Calculated properties

## InGaSeTe (P3m1), isolated sheet, 3 monolayers
SevenNet-0+D3(BJ) (machine-learned potential) results
cleavage energy: 0.5 J/m²

## CdI2-type iron dibromide
r2SCAN+rVV10 results
calculated band gap E_g: 0.0 eV